| crystal | symmetry | method | result |
|---|---|---|---|
| Ba2SnBi3 | Pnma | r2SCAN+rVV10 | nearest neighbours (Sn–Bi) 3.00 Å; nearest neighbours (Bi–Bi) 3.18 Å; nearest neighbours (Ba–Bi) 3.58 Å |
| tetragonal YPd2Al9 | I4_1/amd | DFT-r2SCAN | nearest neighbours (Pd–Al) 2.60 Å; nearest neighbours (Y–Al) 3.31 Å |
| monoclinic Ti4PtIn | C2/m | DFT-r2SCAN | nearest neighbours (Ti–Pt) 2.73 Å; nearest neighbours (Ti–In) 2.86 Å |
| cubic MgInGaSn | F-43m | DFT-r2SCAN | nearest neighbours (Ga–Sn) 3.12 Å; nearest neighbours (Mg–In) 3.12 Å |
| tetragonal HfRuIn5 | P4/mmm | DFT-r2SCAN | nearest neighbours (Ru–In) 2.72 Å; nearest neighbours (In–In) 2.98 Å; nearest neighbours (Hf–In) 3.13 Å |
| Ca3PI3 | P21/m | r2SCAN+rVV10 | nearest neighbours (Ca–P) 2.82 Å; nearest neighbours (Ca–I) 3.10 Å |
| hexagonal CeYH2I4 | P-6m2 | r2SCAN+rVV10 | nearest neighbours (Ce–H) 2.35 Å; nearest neighbours (Y–H) 2.35 Å; nearest neighbours (Y–I) 3.14 Å; nearest neighbours (Ce–I) 3.22 Å |
| cubic AlZr4Se8 | F-43m | DFT-r2SCAN | nearest neighbours (Al–Se) 2.42 Å; nearest neighbours (Zr–Se) 2.65 Å |
| SrAgHg2F8 | I-4m2 | DFT-r2SCAN | nearest neighbours (Ag–F) 2.37 Å; nearest neighbours (Hg–F) 2.40 Å; nearest neighbours (Sr–F) 2.47 Å |
| cubic Y6Pd13Ga4 | Im-3m | DFT-r2SCAN | nearest neighbours (Pd–Ga) 2.58 Å; nearest neighbours (Y–Pd) 2.85 Å |
| monoclinic Tl5YTe4 | C2/m | r2SCAN+rVV10 | nearest neighbours (Y–Te) 3.06 Å; nearest neighbours (Tl–Te) 3.17 Å; nearest neighbours (Tl–Tl) 3.43 Å |
| tetragonal Ba2ThHfO6 | I4/m | DFT-r2SCAN | nearest neighbours (Hf–O) 2.10 Å; nearest neighbours (Th–O) 2.30 Å; nearest neighbours (Ba–O) 2.80 Å |
| LaAu4Ge2 | Cmmm | DFT-r2SCAN | nearest neighbours (Ge–Ge) 2.51 Å; nearest neighbours (Au–Ge) 2.56 Å; nearest neighbours (La–Au) 3.34 Å |
| tetragonal K2Yb2BiSb | P4mm | r2SCAN+rVV10 | nearest neighbours (Yb–Sb) 3.13 Å; nearest neighbours (Yb–Bi) 3.18 Å; nearest neighbours (K–Bi) 3.56 Å; nearest neighbours (K–Sb) 3.57 Å |
| YHfNi2As2 | P63/mmc | DFT-r2SCAN | nearest neighbours (Ni–As) 2.35 Å; nearest neighbours (Hf–Ni) 2.66 Å; nearest neighbours (Y–As) 2.93 Å |
| Ta6PtSb | Pm-3 | DFT-r2SCAN | nearest neighbours (Ta–Ta) 2.58 Å; nearest neighbours (Ta–Pt) 2.91 Å; nearest neighbours (Ta–Sb) 2.93 Å |
| monoclinic Zr3Sn2Se8 | C2/m | r2SCAN+rVV10 | nearest neighbours (Zr–Se) 2.60 Å; nearest neighbours (Sn–Se) 2.88 Å |
| trigonal copper iodide | P-3m1 | r2SCAN+rVV10 | nearest neighbours (Cu–I) 2.58 Å |
| Rb5O2I | Cmcm | r2SCAN+rVV10 | nearest neighbours (Rb–O) 2.63 Å; nearest neighbours (Rb–I) 3.58 Å |
| triclinic NiInF6 | P-1 | r2SCAN+U | nearest neighbours (Ni–F) 1.82 Å; nearest neighbours (In–F) 2.03 Å |
| Cs5SbO | Immm | r2SCAN+rVV10 | nearest neighbours (Cs–O) 2.71 Å; nearest neighbours (Cs–Sb) 4.01 Å |
| trigonal TlBiVI6 | P312 | r2SCAN+U+rVV10 | nearest neighbours (V–I) 2.88 Å; nearest neighbours (Bi–I) 3.08 Å; nearest neighbours (Tl–I) 3.42 Å |
| FePd6Pt3 | P21/m | DFT-r2SCAN | nearest neighbours (Fe–Pd) 2.62 Å; nearest neighbours (Pd–Pd) 2.68 Å; nearest neighbours (Pd–Pt) 2.74 Å; nearest neighbours (Pt–Pt) 2.75 Å |
| Bi2RhSe4Br | C2/m | r2SCAN+rVV10 | nearest neighbours (Rh–Se) 2.53 Å; nearest neighbours (Bi–Se) 2.77 Å; nearest neighbours (Bi–Br) 3.19 Å |
| monoclinic Rb3NbF7 | Cm | DFT-r2SCAN | nearest neighbours (Nb–F) 2.03 Å; nearest neighbours (Rb–F) 2.72 Å |
| Y2NiIrB2N2 | P-4m2 | DFT-r2SCAN | nearest neighbours (B–N) 1.49 Å; nearest neighbours (Ir–B) 2.15 Å; nearest neighbours (Ni–B) 2.15 Å; nearest neighbours (Y–N) 2.32 Å |
| MgRh2Zn2 | P4/mbm | DFT-r2SCAN | nearest neighbours (Rh–Zn) 2.50 Å; nearest neighbours (Mg–Zn) 2.71 Å |
| cubic Sc6Zn23Si | Fm-3m | DFT-r2SCAN | nearest neighbours (Zn–Zn) 2.51 Å; nearest neighbours (Sc–Si) 2.61 Å |
| trigonal Ba3CaSi2O8 | P-3m1 | DFT-r2SCAN | nearest neighbours (Si–O) 1.60 Å; nearest neighbours (Ca–O) 2.30 Å; nearest neighbours (Ba–O) 2.47 Å |
| trigonal SrYOsO6 | P-31c | DFT-r2SCAN | nearest neighbours (Os–O) 1.88 Å; nearest neighbours (Y–O) 2.24 Å; nearest neighbours (Sr–O) 2.53 Å |
| monoclinic Ti4Nb4Mo3 | C2/m | DFT-r2SCAN | nearest neighbours (Nb–Mo) 2.68 Å; nearest neighbours (Ti–Mo) 2.69 Å |
| Pt6Cu5Al | Cmmm | DFT-r2SCAN | nearest neighbours (Pt–Al) 2.59 Å; nearest neighbours (Pt–Cu) 2.59 Å |